[GGA-PBEsol] TaVO5 [P2/m, #10]: cell volume V (14 atoms) = 173.0 Å³
[PET-OMat-S (machine-learned potential)] tetragonal WO3 [P4/nmm, #129]: unit cell volume = 114.8 Å³, number of formula units Z = 2
[rev-vdW-DF2] TaRu2H [Immm, #71]: volume of the conventional unit cell = 94.00 Å³, number of formula units Z = 2, volume per atom = 11.75 Å³
[r2SCAN+rVV10] Zn4SnO5 [P2_1, #4]: unit-cell volume (60 atoms) = 838.2 Å³
[r2SCAN+U] Sr3Ru4O16 [P-4, #81]: unit cell volume (Z = 1) = 353.5 Å³
[HSE] RbAlSe2 [Ama2, #40]: conventional cell volume (Z = 4) = 585.4 Å³
[r²SCAN] Hg2Nb2O7 [Fd-3m]: unit cell volume (Z = 8) = 1152 Å³, volume per atom = 13.09 Å³
[r²SCAN] LiCaAgC4 [C2]: unit cell volume = 232.1 Å³, number of atoms in the cell = 14